Computed values

1. EuMg3Mo6O16 [Pm]: r²SCAN+U volume of the conventional unit cell (Z = 2) 611.0 Å³
2. V5Cr [Cmmm]: r²SCAN-L conventional cell volume (Z = 2) 155.9 Å³